DFT results

Formula	Symmetry	Theory	Result	measured
Ce3ThO8	Cmmm	r²SCAN	density 7.87 g/cm³; energy above competing phases 7 meV/atom; cohesive energy 7.21 eV/atom	-
NaBiS2	P4/nmm	r2SCAN+rVV10	density 5.15 g/cm³; energy above competing phases 73 meV/atom; cohesive energy 3.28 eV/atom	-
CaIn2Ge2	I4/mmm	r²SCAN	density 5.60 g/cm³; energy above competing phases 179 meV/atom; cohesive energy 3.12 eV/atom; states at Fermi level 0.38 per eV per atom	-
h-ZrRuP	P-62m	r2SCAN+rVV10	density 8.17 g/cm³; energy above competing phases 16 meV/atom; cohesive energy 6.63 eV/atom; states at Fermi level 0.75 per eV per atom	-
MoZn7	Fm-3m	r²SCAN	density 8.05 g/cm³; cohesive energy 2.01 eV/atom; states at Fermi level 0.27 per eV per atom	-
Sr3Mg3CuHg2	P-62m	r²SCAN	density 5.24 g/cm³; energy above competing phases 32 meV/atom; cohesive energy 2.00 eV/atom; states at Fermi level 0.76 per eV per atom	-
RhSeI	P3m1	rev-vdW-DF2	density 7.12 g/cm³; energy above competing phases 66 meV/atom	-
ScTaC	P3m1	rev-vdW-DF2	density 8.76 g/cm³; states at Fermi level 0.801 per eV per atom	-
Na2ThTi3O9	Pnma	r²SCAN	density 5.52 g/cm³; energy above competing phases 9 meV/atom; cohesive energy 6.43 eV/atom	-
PtCuGa	Imm2	r²SCAN	density 13.26 g/cm³; cohesive energy 4.52 eV/atom; states at Fermi level 0.30 per eV per atom	-
GdW2N4	Pmm2	r²SCAN	density 11.08 g/cm³; energy above competing phases -71 meV/atom; cohesive energy 6.62 eV/atom; states at Fermi level 0.27 per eV per atom	-
antifluorite Rb2O	-	r²SCAN	density 4.04 g/cm³; energy above competing phases -142 meV/atom; cohesive energy 2.50 eV/atom	density 4 g/cm³ (cubic, 298 K), cohesive energy 743 kJ/mol (atomization energy of the solid)